Simulation summary

Task: estimate the PET-OMat-S (machine-learned potential) result for Sc4RhInGa2 (space group R-3m, No. 166).
Answer: unit cell volume (hexagonal axes, 24 atoms) 466.5 Å³

Task: estimate the HSE06+D3(BJ) result for In2Sb2Te5S (space group Cm).
Answer: unit cell volume 577.9 Å³, number of formula units Z 2 and volume per atom 28.90 Å³

Q: What does rev-vdW-DF2 give for antiperovskite Ni3InN?
A: The unit cell volume is 57.76 Å³ and the number of atoms in the cell is 5.

Q: What does MACE-MPA-0+D3(BJ) (machine-learned potential) give for KYS2 (space group R-3m)?
A: The unit cell volume (hexagonal axes) is 302.5 Å³ and the number of atoms in the cell is 12.